First-principles data

crystal & space group & case & theory & remark & result \\
\hline
RbNaS & P4/nmm, tetragonal & - & HSE06@PBE & - & computed band gap 3.5 eV \\
TlCuThSe3 & Cmcm, orthorhombic & Nb replacing Th & r2SCAN+rVV10 with HSE06 band edges & - & transition level above valence band (+1/0) 0.90 eV; transition level below conduction band (+1/0) 1.36 eV; transition level above valence band (0/-1) 1.27 eV; transition level below conduction band (0/-1) 0.98 eV; transition level above valence band (-1/-2) 1.90 eV; transition level below conduction band (-1/-2) 0.36 eV \\
BaSrMgS3 & Pnma & - & r2SCAN+rVV10 & - & rms displacement at 298 K (Mg, a) 0.093 Å; rms displacement at 298 K (Mg, b) 0.095 Å; rms displacement at 298 K (Mg, c) 0.099 Å; rms displacement at 298 K (S, a) 0.097 Å; rms displacement at 298 K (S, b) 0.100 Å; rms displacement at 298 K (S, c) 0.101 Å \\
UCoAl & P-62m, hexagonal & - & r²SCAN & - & density 10.7 g/cm³ \\
Cs3NbPo4 & I-43m, cubic & - & r2SCAN+rVV10 & - & nearest neighbours (Nb–Po) 2.71 Å; nearest neighbours (Cs–Po) 3.76 Å \\
BaGaGe & P6_3/mmc, hexagonal & neutral Ge monovacancy, Ge-rich & r²SCAN & Another defect let the crystal relax to a form that is 3 meV per atom lower, so the crystal may be unstable, though in a metal so small a gain may come from the sampling of k-points & unrelaxed formation energy 2.08 eV \\
BaAuIn2Sn & I4mm & - & r²SCAN & - & states at the Fermi level per eV per atom of its element (Ba 5d) 0.33; states at the Fermi level per eV per atom of its element (Au 5d) 0.071; states at the Fermi level per eV per atom of its element (In 5s) 0.092; states at the Fermi level per eV per atom of its element (In 5p) 0.28; states at the Fermi level per eV per atom of its element (Sn 5s) 0.015; states at the Fermi level per eV per atom of its element (Sn 5p) 0.36 \\
Co2HfSi2 & I4/mmm, tetragonal & -1.5% biaxial strain in the (100) plane & PBEsol & - & density of states within about 0.2 eV of the Fermi level 0.521 states/eV per atom; Drude plasma energy (mean over directions) 4.513 eV; resistivity times mean free path, ρλ (mean over directions) 11.93 10⁻¹⁶ Ω m²; energy relative to the unstrained cell 6.965 meV/atom; mean in-plane stress, positive in tension -5.787 GPa \\
CuTiF6 & C2/c, monoclinic & - & r2SCAN+U & - & net magnetic moment 0.0 μB per atom \\
LaY3O6 & C2 & electrons & HSE06 + spin-orbit coupling & - & highest power factor over relaxation time (300 K) 3.0 ×10¹⁰ W/(m K² s); highest power factor over relaxation time (600 K) 8.0 ×10¹⁰ W/(m K² s); highest power factor over relaxation time (900 K) 13 ×10¹⁰ W/(m K² s) \\
Zn2AlPN4 & I-4 & - & DD-r2SCANH with spin-orbit coupling & - & excess of the least direct gap over the band gap by DD-r2SCANH 0.56 eV \\
ε-InSe & - & +1.5% uniaxial strain along [11-20] & vdW-DF3-opt2 & - & energy relative to the unstrained cell 0.993 meV/atom; uniaxial stress, positive in tension 0.743 GPa \\
KRbNaInF6 & F-43m, cubic & - & r2SCAN+D3(BJ) & - & volume 15 Å³ per atom \\
orthorhombic NiSi & Pnma, orthorhombic & - & r²SCAN & - & resistivity times mean free path along worst axis 15.2 ×10⁻¹⁶ Ω m² \\
FeTaMoO6 & P4_2nm, tetragonal & - & r2SCAN+U & - & nearest neighbours (Mo–O) 1.90 Å; nearest neighbours (Ta–O) 1.95 Å; nearest neighbours (Fe–O) 2.03 Å \\
Ce2CoRu & Pmmn, orthorhombic & - & r²SCAN & - & wavelength (dip in reflectance) 430 nm; reflectance (dip in reflectance) 46 % \\
RhCu5 & Cmmm, orthorhombic & - & r²SCAN & - & states at the Fermi level 0.43 per eV per atom \\
BaSrCeZrO6 & P-1 & - & r²SCAN & - & quadrupole coupling size (Sr) 50.1 MHz; highest NQR line (Sr) 8.30 MHz \\
BiMgO3 & R3, rhombohedral & - & HSE06 & - & computed band gap 2.0 eV \\
amorphous tin-arsenic-tellurium-selenium (14 at.% Sn, 5 at.% As, 9 at.% Te and 72 at.% Se) & - & - & r2SCAN+rVV10 & a learned potential made the glass & harmonic heat capacity (100 K) 0.208 J/(g K); harmonic heat capacity (150 K) 0.241 J/(g K); harmonic heat capacity (200 K) 0.257 J/(g K); harmonic heat capacity (250 K) 0.265 J/(g K); harmonic heat capacity (300 K) 0.270 J/(g K); harmonic heat capacity (400 K) 0.275 J/(g K) \\
Hf8C3N4 & C2/m, monoclinic & - & r²SCAN & - & permittivity at 633 nm (ε1) -3.7; permittivity at 633 nm (ε2) 15 \\
C6H9ClN4O5 & P-1, triclinic & - & r2SCAN+rVV10 shifted to the HSE06 gap & - & onset of direct absorption at 1 per μm 4.46 eV; computed onset above band gap 0.04 eV; onset of direct absorption at 10 per μm 5.23 eV; direct absorption at 589 nm 0.00 per μm; efficiency of an ideal solar cell 0.5 μm thick by direct absorption 0.0 % \\
Na2CdCl4 & Pbam, orthorhombic & - & HSE06 & - & computed band gap 5.1 eV \\
Sc2Ni2In(100) slab & P4/mbm, tetragonal & Sc-terminated, with Ni beneath & r²SCAN & - & outer atoms move out from slab middle (Sc) -0.17 Å \\
CuInZrS3 & Cmcm, orthorhombic & electrons & HSE06 + spin-orbit coupling & - & Seebeck coefficient at 300 K (doping 1e+18 per cm³) -583 μV/K; Seebeck coefficient at 300 K (doping 1e+19 per cm³) -388 μV/K; Seebeck coefficient at 300 K (doping 1e+20 per cm³) -211 μV/K; Seebeck coefficient at 300 K (doping 1e+21 per cm³) -55 μV/K \\
Sc2Mn3Al2B3 & C2/m, monoclinic & - & r²SCAN & - & volume 13 Å³ per atom \\
ordered SnS0.25Se0.25Te0.5 & Cmmm, orthorhombic & at 4 GPa & WC & - & computed band gap 0.0 eV \\
Ti2VIn & P4/mmm, tetragonal & - & r²SCAN & - & density 6.24 g/cm³; energy above competing phases -21 meV/atom; cohesive energy 4.30 eV/atom; states at Fermi level 0.67 per eV per atom \\
CrSCl & - & sheet & HSE06 & - & net magnetic moment 1.0 μB per atom \\
BaAcCrO4 & I4mm, tetragonal & - & r2SCAN + spin-orbit coupling & - & orbital moments (spins along [1 −1 0], Cr) -0.025 μB \\
Zr2NbTe6 & C2/m, monoclinic & - & r2SCAN+rVV10 & - & log moment slope with log volume 2.23; hydrostatic bulk modulus 26.3 GPa \\
Rb2MgH4 & I4/mmm, tetragonal & - & PBEsol & - & computed smallest direct gap 3.467 eV \\